Computed values

formula	space group	system	method	remark	result
famatinite Cu$_{3}$SbS$_{4}$	-	(001) surface, terminated by half a plane of Cu, with 2 S beneath	r²SCAN	-	surface relaxation Δz of the outer Cu atoms (relative to the slab center, outward positive) -1.07 angstrom
Cd6STe5	C222	neutral Cd vacancy (next to 4 Te), 24-atom cell	GGA-PBEsol	doubtful: it relaxed to a cell whose proportions differ from the given one's by over 8%	net spin magnetisation per cell 1.17 μB; maximum spin magnetic moment on a single atom 0.116 μB
Y3C2	R-3m	(11-20) surface, 7.2 Å film	r²SCAN	-	mean distance to the closest neighbouring atom 2.283 angstrom; distance between the top and bottom atomic planes of the slab 5.472 angstrom; minimum nearest-neighbour distance 2.217 angstrom
Bi$_{2}$Ba$_{3}$Na$_{3}$As	P$\bar{6}$2m	-	r2SCAN+rVV10	-	main component V$_{zz}$ of the EFG tensor at As 2.90 ×10²¹ V/m²; EFG asymmetry (As) 0.00; As quadrupolar coupling constant C$_{Q}$ (absolute value) 21.8 MHz; position of the highest-frequency peak in the arsenic NQR spectrum 10.9 MHz
C$_{14}$H$_{10}$CoN$_{6}$O$_{4}$	Cc	-	r2SCAN+rVV10 shifted to the HSE06 gap	-	n$_{∞}$ 1.68; high-frequency dielectric constant ε$_{∞}$ 2.82; index of refraction at 589 nm 1.71; Δn (long-wavelength limit) 0.124; Δn(589 nm) 0.131; Abbe number V$_{d}$ 34
CdPb$_{2}$S$_{3}$	I4/mmm	-	SevenNet-0 (machine-learned potential)	-	minimum optical phonon frequency ω$_{min}$ at the Γ point (imaginary modes negative) -52.93 1/cm
Cu2SSeTeZr	C2/m, #12	-	r²SCAN	-	Cu 3d PDOS per atom integrated over occupied states 9.7; DOS-weighted average of E − E$_{VBM}$ over occupied Cu 3d states -2.97 eV; Zr 4d PDOS per atom integrated over occupied states 2.9; Te 5s PDOS per atom integrated over occupied states 1.8; DOS-weighted average of E − E$_{VBM}$ over occupied Te 5s states -12.10 eV; Te 5p PDOS per atom integrated over occupied states 4.6
Cu$_{2}$Pt	C2/m	-	r²SCAN	-	DOS at the Fermi level 0.42 per eV per atom